When Cs1 F4 O10 P3 Ti2 (P2/c, No. 13) is calculated with DFT (r2SCAN), the average QTAIM atomic volume of Cs is 38.0 Å3, the average QTAIM atomic volume of Ti is 6.7 Å3, the average QTAIM atomic volume of P is 2.8 Å3, the average QTAIM atomic volume of O is 16.4 Å3 and the average QTAIM atomic volume of F is 16.5 Å3. We ran hybrid DFT (HSE06) on Cd2ZnAsI3 (Pm) and found that its calculated bandgap energy is 1.86 eV. When As1 Au2 Ca4 P1 (P2/m, No. 10) is calculated with rVV10 (remark: doubtful: the gap is so narrow that the bands may be crossed or inverted), the calculated minimum direct band gap is 0.063 eV. When Pb2SnSTe2 (P3m1) (at 6 GPa) is calculated with DFT-LDA, the lowest optical-branch frequency at the BZ center (negative for an imaginary mode) is 62.42 cm-1. When a Te substitutional on Sb ($\mathrm{Te_{Sb}}$) in B1 Ca3 O3 Sb1 (P6$_3$/mmc, No. 194) is calculated with r2SCAN with HSE06 band edges, the (0/+1) thermodynamic transition level above the valence band edge is 2.62 eV. We ran r2SCAN+rVV10 with HSE06 band edges on a Sr substitutional on K ($\mathrm{Sr_{K}}$) in antifluorite potassium hexachloroplatinate (in equilibrium with the phases into which the crystal would decompose) (remark: further charges may be stable) and found that its formation energy ΔE$_f$ with the Fermi level at the center of the bandgap is 0.11 eV. When K8Cr4UO18(NO3)2 (P-1) is calculated with DFT (r2SCAN), the average QTAIM atomic volume of K is 19.4 Å3, the average QTAIM atomic volume of Cr is 7.2 Å3, the average QTAIM atomic volume of U is 14.9 Å3, the average QTAIM atomic volume of N is 5.6 Å3 and the average QTAIM atomic volume of O is 16.9 Å3. We ran HSE06 with spin–orbit coupling on hole transport in As1 Ba1 O6 V1 (P2$_1$/c, No. 14) and found that its max. power factor/τ (T = 300 K) is 11 ×10¹⁰ W/(m K² s) and its max. power factor/τ (T = 600 K) is 11 ×10¹⁰ W/(m K² s).